Crystal  Space group  Theory  Result
CoMg₃Sc₄  #123  r²SCAN  states at the Fermi level per eV per atom of its element (Sc 3d) 0.81; states at the Fermi level per eV per atom of its element (Co 3d) 0.14
Al₂GeTi  #139  r²SCAN  states at the Fermi level per eV per atom of its element (Ti 3d) 1.11; states at the Fermi level per eV per atom of its element (Al 3p) 0.082; states at the Fermi level per eV per atom of its element (Ge 4s) 0.010; states at the Fermi level per eV per atom of its element (Ge 4p) 0.33
Ge₄Zr₅  #92  r²SCAN  states at the Fermi level per eV per atom of its element (Zr 4d) 0.88; states at the Fermi level per eV per atom of its element (Ge 4s) 0.008; states at the Fermi level per eV per atom of its element (Ge 4p) 0.12
GeNi₂Pt₃  #65  r²SCAN  states at the Fermi level per eV per atom of its element (Ni 3d) 1.12; states at the Fermi level per eV per atom of its element (Pt 5d) 0.42; states at the Fermi level per eV per atom of its element (Ge 4s) 0.086; states at the Fermi level per eV per atom of its element (Ge 4p) 0.18
FeNiP  P4/nmm  r²SCAN  states at the Fermi level per eV per atom of its element (Fe 3d) 0.54; states at the Fermi level per eV per atom of its element (Ni 3d) 0.37; states at the Fermi level per eV per atom of its element (P 3p) 0.18
Mg2Ni2Cu  P4/mbm  r²SCAN  states at the Fermi level per eV per atom of its element (Ni 3d) 0.28; states at the Fermi level per eV per atom of its element (Cu 3d) 0.064
B₂MgRu  #62  r²SCAN  states at the Fermi level per eV per atom of its element (Ru 4d) 0.44; states at the Fermi level per eV per atom of its element (B 2p) 0.19
NiAl12  Im-3  r²SCAN  states at the Fermi level per eV per atom of its element (Ni 3d) 0.66; states at the Fermi level per eV per atom of its element (Al 3p) 0.26
ZrNiAl  P-62m  r²SCAN  states at the Fermi level per eV per atom of its element (Zr 4d) 0.48; states at the Fermi level per eV per atom of its element (Ni 3d) 0.26; states at the Fermi level per eV per atom of its element (Al 3p) 0.15
NiSe₄Sn  #12  r2SCAN+rVV10  states at the Fermi level per eV per atom of its element (Ni 3d) 0.19; states at the Fermi level per eV per atom of its element (Sn 5s) 0.004; states at the Fermi level per eV per atom of its element (Sn 5p) 0.012; states at the Fermi level per eV per atom of its element (Se 4p) 0.091
AlSn₃Ti₁₂  #47  r²SCAN  states at the Fermi level per eV per atom of its element (Ti 3d) 0.90; states at the Fermi level per eV per atom of its element (Al 3p) 0.19; states at the Fermi level per eV per atom of its element (Sn 5s) 0.013; states at the Fermi level per eV per atom of its element (Sn 5p) 0.13
C₄N₃OTi₈  #166  r²SCAN  states at the Fermi level per eV per atom of its element (Ti 3d) 0.60; states at the Fermi level per eV per atom of its element (C 2p) 0.096; states at the Fermi level per eV per atom of its element (O 2p) 0.11; states at the Fermi level per eV per atom of its element (N 2p) 0.11
CGeHfZr  #187  r²SCAN  states at the Fermi level per eV per atom of its element (Hf 5d) 0.41; states at the Fermi level per eV per atom of its element (Zr 4d) 0.62; states at the Fermi level per eV per atom of its element (Ge 4s) 0.012; states at the Fermi level per eV per atom of its element (Ge 4p) 0.24; states at the Fermi level per eV per atom of its element (C 2p) 0.047
Hf₃S  #63  r²SCAN  states at the Fermi level per eV per atom of its element (Hf 5d) 0.72; states at the Fermi level per eV per atom of its element (S 3p) 0.043
RhZn₂Zr₃  #123  r²SCAN  states at the Fermi level per eV per atom of its element (Zr 4d) 0.62; states at the Fermi level per eV per atom of its element (Rh 4d) 0.42; states at the Fermi level per eV per atom of its element (Zn 3d) 0.008
IrNiSnZn  #216  r²SCAN  states at the Fermi level per eV per atom of its element (Ni 3d) 0.84; states at the Fermi level per eV per atom of its element (Ir 5d) 0.74; states at the Fermi level per eV per atom of its element (Zn 3d) 0.010; states at the Fermi level per eV per atom of its element (Sn 5s) 0.049; states at the Fermi level per eV per atom of its element (Sn 5p) 0.37